Er2OsAl3 (P63/mmc)
functional: r2SCAN meta-GGA
cell volume V (12 atoms): 223.1 Å³

CsPbI2Br (Pnma)
functional: optB88-vdW
cell volume V (Z = 4): 900.0 Å³

Bi2PrLi3 (#164)
functional: r2SCAN meta-GGA
cell volume V: 144.1 Å³
number of atoms in the cell: 6

rubidium tantalate (#38)
functional: DFT-LDA
cell volume V (10 atoms): 127.2 Å³